First-principles data

compound  symmetry  system  method  result
C$_{12}$H$_{28}$Cl$_{2}$CuN$_{4}$O$_{2}$  No. 2  -  r²SCAN+rVV10  hull distance 163 meV per atom; E$_{coh}$ 4.14 eV/atom; ρ$_{calc}$ 1.65 g cm⁻³
Ni1 O9 P2 W1  No. 62  -  r²SCAN+U  incompressibility 41 GPa
Co4 La1 Pb2 Y2  No. 12  at the lattice parameters of LaY$_{2}$Co$_{4}$Ga$_{2}$  PBEsol+DMFT  maximum PM-phase persistent d-shell moment 0.358 μ_B; maximum instantaneous local moment of a d shell 1.459 μ_B; m*/m$_{band}$ 1.489
As1 La1 O2 Ti1  No. 63  -  r²SCAN  RMS atomic displacement (As, a axis, 298 K) 0.063 angstrom; rms displacement of As along the b axis at 298 K 0.075 angstrom; root mean square atomic displacement (As, ∥ c, 298 K) 0.067 angstrom; RMS atomic displacement (O, a axis, 298 K) 0.082 angstrom; rms displacement of O along the b axis at 298 K 0.068 angstrom; root mean square atomic displacement (O, ∥ c, 298 K) 0.079 angstrom
Pa1 Pu1 Se4 Tl2  No. 10  -  r²SCAN+rVV10  DOS(E$_{F}$) 0.34 per eV per atom
Hg5S2Te3  R3m  -  r²SCAN  E$_{form}$ -0.17 eV/atom
Ge1 S4 Sc2  No. 119  -  optB88-vdW  calculated smallest valence-to-conduction band gap at the same k-point 1.004 eV
wurtsalt ZnZrN$_{2}$  No. 156  -  DD-r²SCANH with spin-orbit coupling  calculated electronic band gap 3.32 eV
P2 Pd1  No. 15  -2.4% strain along the [001] axis, no transverse cell relaxation  GGA-PBEsol  calculated smallest valence-to-conduction band gap at the same k-point 0.558 eV
Co2 Cu1 Ir2 Ru2  No. 6  -  r²SCAN  mean atomic volume 13.0 Å^3/atom
Ra2SrSe3  P-3m1  Sr vacancy  r²SCAN+rVV10 with HSE06 band edges  ZPL (e⁻ capture at q = -1) 1.86 eV; Franck–Condon shift for electron capture at charge -1 0.47 eV; average phonon energy for electron capture in charge state -1 15 meV; Huang–Rhys factor (lower bound) for electron capture in the -1 charge state 31.4; classical nonradiative multiphonon (NMP) barrier for electron capture in charge state -1 1.03 eV; emission peak energy for radiative electron capture in charge state -1 1.39 eV
Al1 Fe7  No. 139  -  GGA-PBEsol  minority-spin electron-phonon coupling constant λ 0.28; minority-spin transport electron-phonon coupling constant 0.28